## rhombohedral Ni2NF in R3m
PBEsol results
cell volume (hexagonal axes): 132.0 Å³
number of formula units Z: 3